| Compound | Symmetry | Functional | Result |
|---|---|---|---|
| FrYMnTe3 | Cmcm | r2SCAN+rVV10 | max. atomic-sphere spin moment ms 4.27 μB |
| MoAl2 | Cmmm | SevenNet-l3i5 (machine-learned potential) | lowest zone-center optical phonon frequency (negative if imaginary) 106.6 cm-1 |